First-principles data

formula & space group & system & theory & remark & result \\
\hline
CsTi₆Sb₈ & P6/mmm, no. 191 & - & r²SCAN+rVV10 & - & volume per atom 25.9 Å^3/atom \\
RhAsSe & P2₁3, no. 198 & at 300 K & r2SCAN & - & 50% quantile of the κL-weighted phonon frequency distribution for a 100 nm grain size 112 1/cm; 90% quantile of the κL-weighted phonon frequency distribution for a 100 nm grain size 187 1/cm \\
BaAu9Bi2 & R-3m & - & r2SCAN & - & real part ε1 of the complex permittivity for 633 nm light 1.3; imaginary part of the dielectric constant at a wavelength of 633 nm 21 \\
NaMnGe₂Cl₈ & P1̄, no. 2 & - & r²SCAN+U+rVV10 & - & mh* (7° from b) 1.1 mₑ; hole effective mass mh* at 10° from the (100) normal 3.9 mₑ; hole mass 12° off the c-axis 7.2 mₑ \\
ScP₅ & P2₁/m, no. 11 & - & r2SCAN & - & first-order pressure coefficient of the electronic gap -14.3 meV/GPa; calculated volumetric deformation potential of the energy gap 1.02 eV; calculated change in the smallest direct energy gap per unit volumetric strain 0.31 eV; incompressibility K 71.6 GPa \\
Sr3AsClBr2 & P4/mmm & - & r2SCAN & - & lowest zone-center optical phonon frequency (negative if imaginary) 31.83 1/cm; relative permittivity εr (electronic contribution, averaged over directions) 4.107; n∞ (orientational average) 2.027 \\
La₂Mo₂N₅ & P4/mmm, no. 123 & - & r2SCAN & - & elastic constant C11 421 GPa; elastic constant C12 176 GPa; elastic constant C13 99.1 GPa; elastic constant C33 279 GPa; elastic constant C44 75.0 GPa; elastic constant C66 144 GPa \\
Ni(111) deposited on anti-CdI2-structured Ta₂C(011̄1) & - & - & r²SCAN+rVV10 & this method failed its lab check & work of separation (WoS) 4.29 J/m²; metal–substrate work of adhesion Wa (not exceeding 2σ_metal) 4.29 J/m²; contact angle 43 degrees \\
Sr4PtZr3O12 & P-1 & - & r2SCAN & - & n-type DOS effective mass 1.2 mₑ; conduction band effective density of states Nc at 300 K 3.4e+19 per cm³; energy difference between the first and second conduction bands 0.18 eV; hole effective mass mp* 2.4 mₑ; hole DOS mass mdh 3.9 mₑ; valence-band effective DOS at 300 K 2e+20 per cm³ \\
Al6Ge5 & R-3c & - & r2SCAN & - & lattice parameter along the a axis 11.46 Å; c 11.66 Å \\
MoCr₂Ga & P4₂/mmc, no. 131 & - & r2SCAN & - & CIELAB lightness 78; colour parameter a* -1; b* (CIELAB color) 1; CIELAB chroma C* 1 \\
Ru₅Rh₃ & Pmm2, no. 25 & - & r2SCAN & - & plasma frequency 6.58 eV; root mean square (RMS) electron velocity on the Fermi surface 4.93 ×10⁵ m/s; λ × ρ0 6.02 ×10⁻¹⁶ Ω m²; smallest intraband plasma frequency 5.83 eV; ħω_p (max) 7.40 eV; ρ × λ (best axis) 4.88 ×10⁻¹⁶ Ω m² \\